DFT results

Crystal; Symmetry; Functional; Remark; Result
BaCaSi; P4/nmm, #129; r2SCAN with spin–orbit coupling; The undoped crystal's own electrons and holes change the coefficient by 10 μV/K or more up to 10¹⁸ per cm³ at 300 K, up to 10²⁰ at 600 K and up to 10²⁰ at 900 K, and the second set's often at heavier doping and lower temperature too. Those values, of which some even have their sign reversed, hang on the gap, and on giving electrons and holes the same relaxation time. r2SCAN usually makes a gap too narrow. HSE06 gives these bands a gap of 0.44 eV; "thermoelectric power of the undoped crystal parallel to the a axis at 300 K -292 μV K⁻¹; thermoelectric power of the undoped crystal parallel to the a axis at 600 K -158 μV K⁻¹; thermoelectric power of the undoped crystal parallel to the a axis at 900 K -120 μV K⁻¹; Seebeck coefficient along c at zero doping and T = 300 K -1 μV K⁻¹; Seebeck coefficient along c at zero doping and T = 600 K 64 μV K⁻¹; Seebeck coefficient along c at zero doping and T = 900 K 156 μV K⁻¹"
rhombohedral CsGeBr3; R3m; HSE06 with spin–orbit coupling; -; "thermoelectric power of the undoped crystal parallel to the a axis at 900 K 248 μV K⁻¹; Seebeck coefficient along c at zero doping and T = 900 K 278 μV K⁻¹"
Bi3AsS6; P21/m; r2SCAN with spin–orbit coupling; The undoped crystal's own electrons and holes change the coefficient by 10 μV/K or more up to 10¹⁸ per cm³ at 600 K and up to 10²⁰ at 900 K, and the second set's often at heavier doping and lower temperature too. Those values, of which some even have their sign reversed, hang on the gap, and on giving electrons and holes the same relaxation time. r2SCAN usually makes a gap too narrow. HSE06 gives these bands a gap of 0.95 eV; "undoped Seebeck coefficient along the best-conducting direction at 600 K -433 μV K⁻¹; undoped Seebeck coefficient along the best-conducting direction at 900 K -294 μV K⁻¹; intrinsic thermopower along the second most conductive direction at 600 K -184 μV K⁻¹; intrinsic thermopower along the second most conductive direction at 900 K -103 μV K⁻¹; thermoelectric power of the undoped crystal along its least conducting principal axis at 600 K 24 μV K⁻¹; thermoelectric power of the undoped crystal along its least conducting principal axis at 900 K 67 μV K⁻¹"
In₂Te₃; Imm2, #44; HSE06 with spin–orbit coupling; -; "thermoelectric power of the undoped crystal parallel to the a axis at 600 K -170 μV K⁻¹; thermoelectric power of the undoped crystal parallel to the a axis at 900 K -116 μV K⁻¹; Seebeck coefficient Sb of the undoped material at 600 K -806 μV K⁻¹; Seebeck coefficient Sb of the undoped material at 900 K -636 μV K⁻¹; Seebeck coefficient along c at zero doping and T = 600 K -556 μV K⁻¹; Seebeck coefficient along c at zero doping and T = 900 K -419 μV K⁻¹"
InSbSe₂; R3̄m, #166; HSE06 with spin–orbit coupling; -; "thermoelectric power of the undoped crystal parallel to the a axis at 300 K -21 μV K⁻¹; thermoelectric power of the undoped crystal parallel to the a axis at 600 K 3 μV K⁻¹; thermoelectric power of the undoped crystal parallel to the a axis at 900 K 14 μV K⁻¹; Seebeck coefficient along c at zero doping and T = 300 K 46 μV K⁻¹; Seebeck coefficient along c at zero doping and T = 600 K 65 μV K⁻¹; Seebeck coefficient along c at zero doping and T = 900 K 61 μV K⁻¹"
HfZr2Pd4As4; Pm; HSE06 with spin–orbit coupling; -; "S (undoped, 300 K) -4 μV K⁻¹; S (undoped, 600 K) -2 μV K⁻¹; S (undoped, 900 K) 2 μV K⁻¹"
hR6-CaSi₂; -; r2SCAN with spin–orbit coupling; The undoped crystal's own electrons and holes change the coefficient by 10 μV/K or more up to 10²¹ per cm³ at 300 K, up to 10²¹ at 600 K and up to 10²¹ at 900 K, and the second set's often at heavier doping and lower temperature too. Those values, of which some even have their sign reversed, hang on the overlap, and on giving electrons and holes the same relaxation time. r2SCAN can close a real gap. HSE06 gives these bands no gap; "S (undoped, 300 K) -11 μV K⁻¹; S (undoped, 600 K) -20 μV K⁻¹; S (undoped, 900 K) -28 μV K⁻¹"
CdCu₂O₄; I4₁/a, #88; r2SCAN with spin–orbit coupling; The undoped crystal's own electrons and holes change the coefficient by 10 μV/K or more up to 10¹⁹ per cm³ at 600 K and up to 10²⁰ at 900 K, and the second set's often at heavier doping and lower temperature too. Those values, of which some even have their sign reversed, hang on the gap, and on giving electrons and holes the same relaxation time. r2SCAN usually makes a gap too narrow. HSE06 gives these bands a gap of 1.76 eV; "S (undoped, 300 K) -319 μV K⁻¹; S (undoped, 600 K) -265 μV K⁻¹; S (undoped, 900 K) -240 μV K⁻¹"
Ag₂Al₂Se₃Te; C2, #5; r2SCAN with spin–orbit coupling; -; S (undoped, 900 K) -775 μV K⁻¹
stannite Cu2CdSnS4; I-42m; r2SCAN with spin–orbit coupling; The undoped crystal's own electrons and holes change the coefficient by 10 μV/K or more up to 10¹⁸ per cm³ at 300 K, up to 10¹⁹ at 600 K and up to 10²⁰ at 900 K, and the second set's often at heavier doping and lower temperature too. Those values, of which some even have their sign reversed, hang on the gap, and on giving electrons and holes the same relaxation time. r2SCAN usually makes a gap too narrow. HSE06 gives these bands a gap of 1.07 eV; "thermoelectric power of the undoped crystal parallel to the a axis at 300 K -346 μV K⁻¹; thermoelectric power of the undoped crystal parallel to the a axis at 600 K -148 μV K⁻¹; thermoelectric power of the undoped crystal parallel to the a axis at 900 K -91 μV K⁻¹; Seebeck coefficient along c at zero doping and T = 300 K -383 μV K⁻¹; Seebeck coefficient along c at zero doping and T = 600 K -184 μV K⁻¹; Seebeck coefficient along c at zero doping and T = 900 K -129 μV K⁻¹"
As₃In₅Se₃; Pmm2, #25; r2SCAN with spin–orbit coupling; The undoped crystal's own electrons and holes change the coefficient by 10 μV/K or more up to 10¹⁹ per cm³ at 600 K and up to 10¹⁹ at 900 K, and the second set's often at heavier doping and lower temperature too. Those values, of which some even have their sign reversed, hang on the gap, and on giving electrons and holes the same relaxation time. r2SCAN usually makes a gap too narrow. HSE06 gives these bands a gap of 0.85 eV; "thermoelectric power of the undoped crystal parallel to the a axis at 300 K -426 μV K⁻¹; thermoelectric power of the undoped crystal parallel to the a axis at 600 K -200 μV K⁻¹; thermoelectric power of the undoped crystal parallel to the a axis at 900 K -132 μV K⁻¹; Seebeck coefficient Sb of the undoped material at 300 K -711 μV K⁻¹; Seebeck coefficient Sb of the undoped material at 600 K -374 μV K⁻¹; Seebeck coefficient Sb of the undoped material at 900 K -273 μV K⁻¹"
SSn; Cmcm, #63; HSE06 with spin–orbit coupling; -; "thermoelectric power of the undoped crystal parallel to the a axis at 900 K -680 μV K⁻¹; Seebeck coefficient Sb of the undoped material at 900 K -278 μV K⁻¹; Seebeck coefficient along c at zero doping and T = 900 K -91 μV K⁻¹"